Calculated properties

Formula; Symmetry; System; Method; Result; measured
Rh7Cr12AlO48; R3, No. 146; -; a learned potential, harmonic, on a structure that the potential relaxed and DFT didn't; "ratio of the lowest phonon gap's upper edge to its lower (1 if there is no gap) by a learned potential 1.02; zero-point energy by a learned potential 79.9 meV per atom; vibrational entropy at 298 K by a learned potential 1224 J/(mol K)"; -
NbGaO3; Pc, No. 7; -; PET-MAD, harmonic, on a structure that the potential relaxed and DFT didn't; "ratio of the lowest phonon gap's upper edge to its lower (1 if there is no gap) by a learned potential 1.08; zero-point energy by a learned potential 62.4 meV per atom; vibrational entropy at 298 K by a learned potential 101.5 J/(mol K)"; -
Ti2AlAgO6; C2/m, No. 12; -; PET-MAD, harmonic, on a structure that the potential relaxed and DFT didn't; "ratio of the lowest phonon gap's upper edge to its lower (1 if there is no gap) by a learned potential 1; zero-point energy by a learned potential 69.5 meV per atom; vibrational entropy at 298 K by a learned potential 187 J/(mol K)"; -
V24Sc6C25; C2/m, No. 12; -; a learned potential, harmonic, on a structure that the potential relaxed and DFT didn't; "ratio of the lowest phonon gap's upper edge to its lower (1 if there is no gap) by a learned potential 1.13; zero-point energy by a learned potential 82.7 meV per atom; vibrational entropy at 298 K by a learned potential 732 J/(mol K)"; -
BeZnMgO3; Cc, No. 9; -; PET-MAD, harmonic, on a structure that the potential relaxed and DFT didn't; "ratio of the lowest phonon gap's upper edge to its lower (1 if there is no gap) by a learned potential 1; zero-point energy by a learned potential 81.5 meV per atom; vibrational entropy at 298 K by a learned potential 88.2 J/(mol K)"; -
Ga4O5; C2/m; -; PET-MAD, harmonic, on a structure that the potential relaxed and DFT didn't; "ratio of the lowest phonon gap's upper edge to its lower (1 if there is no gap) by a learned potential 1; zero-point energy by a learned potential 67.8 meV per atom; vibrational entropy at 298 K by a learned potential 170.1 J/(mol K)"; -
La4AsO2; Cmcm, No. 63; -; PET-OMat, harmonic, on a structure that the potential relaxed and DFT didn't; "ratio of the lowest phonon gap's upper edge to its lower (1 if there is no gap) by a learned potential 1.08; zero-point energy by a learned potential 27.4 meV per atom; vibrational entropy at 298 K by a learned potential 261.1 J/(mol K)"; -
Ag2W5Mg3; P4/nmm, No. 129; -; PET-MAD, harmonic, on a structure that the potential relaxed and DFT didn't; "ratio of the lowest phonon gap's upper edge to its lower (1 if there is no gap) by a learned potential 1; zero-point energy by a learned potential 29.0 meV per atom; vibrational entropy at 298 K by a learned potential 349 J/(mol K)"; -
AlNiAsSe; P-3m1, No. 164; -; PET-MAD, harmonic, on a structure that the potential relaxed and DFT didn't; "ratio of the lowest phonon gap's upper edge to its lower (1 if there is no gap) by a learned potential 1.13; zero-point energy by a learned potential 36.6 meV per atom; vibrational entropy at 298 K by a learned potential 126.8 J/(mol K)"; -
InZn3Cu3; P21/m, No. 11; -; PET-MAD, harmonic, on a structure that the potential relaxed and DFT didn't; "ratio of the lowest phonon gap's upper edge to its lower (1 if there is no gap) by a learned potential 1; zero-point energy by a learned potential 25.7 meV per atom; vibrational entropy at 298 K by a learned potential 266.0 J/(mol K)"; -
CuK17C18O18N18; C2, No. 5; -; a learned potential, harmonic, on a structure that the potential relaxed and DFT didn't; "ratio of the lowest phonon gap's upper edge to its lower (1 if there is no gap) by a learned potential 1.55; zero-point energy by a learned potential 107.9 meV per atom; vibrational entropy at 298 K by a learned potential 1368 J/(mol K)"; -
ZnHf5Sb3; P63/mcm, No. 193; -; a learned potential, harmonic, on a structure that the potential relaxed and DFT didn't; "ratio of the lowest phonon gap's upper edge to its lower (1 if there is no gap) by a learned potential 1; zero-point energy by a learned potential 25.0 meV per atom; vibrational entropy at 298 K by a learned potential 342.0 J/(mol K)"; -
Pb3SbF9; P4/nmm, No. 129; -; a learned potential, harmonic, on a structure that the potential relaxed and DFT didn't; "ratio of the lowest phonon gap's upper edge to its lower (1 if there is no gap) by a learned potential 1.22; zero-point energy by a learned potential 34.5 meV per atom; vibrational entropy at 298 K by a learned potential 455 J/(mol K)"; -
Cu3CdNi4V16O48; C2; element: Cd; a learned potential, harmonic, on a structure that the potential relaxed and DFT didn't; "ratio of the lowest phonon gap's upper edge to its lower (1 if there is no gap) by a learned potential 1.02; zero-point energy by a learned potential 73.6 meV per atom; vibrational entropy at 298 K by a learned potential 1454 J/(mol K); mean frequency of Cd's vibrations by a learned potential 123 cm⁻¹"; -
AlCuYP; P-4m2, No. 115; -; PET-MAD, harmonic, on a structure that the potential relaxed and DFT didn't; "ratio of the lowest phonon gap's upper edge to its lower (1 if there is no gap) by a learned potential 1; zero-point energy by a learned potential 37.6 meV per atom; vibrational entropy at 298 K by a learned potential 116.8 J/(mol K)"; -
Ga2Te; C2/m; -; PET-MAD, harmonic, on a structure that the potential relaxed and DFT didn't; "ratio of the lowest phonon gap's upper edge to its lower (1 if there is no gap) by a learned potential 1.03; zero-point energy by a learned potential 24.9 meV per atom; vibrational entropy at 298 K by a learned potential 122.4 J/(mol K)"; -
NbLa2Ba2As5; Pmc21, No. 26; -; PET-MAD, harmonic, on a structure that the potential relaxed and DFT didn't; "ratio of the lowest phonon gap's upper edge to its lower (1 if there is no gap) by a learned potential 1.08; zero-point energy by a learned potential 23.0 meV per atom; vibrational entropy at 298 K by a learned potential 410 J/(mol K)"; -
calcium sulfate (CaSO4); I-42m, No. 121; -; a learned potential, harmonic, on a structure that the potential relaxed and DFT didn't; "ratio of the lowest phonon gap's upper edge to its lower (1 if there is no gap) by a learned potential 1.26; zero-point energy by a learned potential 93.4 meV per atom; vibrational entropy at 298 K by a learned potential 103.2 J/(mol K)"; CaSO4 (Cmcm): standard entropy 106.7 J/(mol K) (298 K, insoluble form)
LiCa3Ni4H12; Im-3m; element: Li; a learned potential, harmonic, on a structure that the potential relaxed and DFT didn't; "ratio of the lowest phonon gap's upper edge to its lower (1 if there is no gap) by a learned potential 2.06; zero-point energy by a learned potential 124.9 meV per atom; vibrational entropy at 298 K by a learned potential 250 J/(mol K); mean frequency of Li's vibrations by a learned potential 188 cm⁻¹; root-mean-square displacement of Li along one axis at 298 K by a learned potential 0.183 Å"; -
SrSc2SiO6; Pnma; -; PET-MAD, harmonic, on a structure that the potential relaxed and DFT didn't; "ratio of the lowest phonon gap's upper edge to its lower (1 if there is no gap) by a learned potential 1.3; zero-point energy by a learned potential 74.3 meV per atom; vibrational entropy at 298 K by a learned potential 175 J/(mol K)"; -
MnZn7Cd16Mg8Se32; I-4, No. 82; element: Mn; a learned potential, harmonic, on a structure that the potential relaxed and DFT didn't; "ratio of the lowest phonon gap's upper edge to its lower (1 if there is no gap) by a learned potential 1.22; zero-point energy by a learned potential 28.4 meV per atom; vibrational entropy at 298 K by a learned potential 2426 J/(mol K); mean frequency of Mn's vibrations by a learned potential 168 cm⁻¹; root-mean-square displacement of Mn along one axis at 298 K by a learned potential 0.127 Å"; -
PdCuTe3; P-3m1, No. 164; -; PET-MAD, harmonic, on a structure that the potential relaxed and DFT didn't; "ratio of the lowest phonon gap's upper edge to its lower (1 if there is no gap) by a learned potential 1; zero-point energy by a learned potential 22.0 meV per atom; vibrational entropy at 298 K by a learned potential 211.0 J/(mol K)"; -
NaBaO3; C2/m; -; a learned potential, harmonic, on a structure that the potential relaxed and DFT didn't; "ratio of the lowest phonon gap's upper edge to its lower (1 if there is no gap) by a learned potential 2.21; zero-point energy by a learned potential 48.7 meV per atom; vibrational entropy at 298 K by a learned potential 136.0 J/(mol K)"; -
copper gallium oxide (CuGaO2); Pna21, No. 33; -; a learned potential, harmonic, on a structure that the potential relaxed and DFT didn't; "ratio of the lowest phonon gap's upper edge to its lower (1 if there is no gap) by a learned potential 1.27; zero-point energy by a learned potential 60.1 meV per atom; vibrational entropy at 298 K by a learned potential 102.8 J/(mol K)"; CuGaO2 (R-3m): standard entropy 83.3 J/(mol K) (298 K)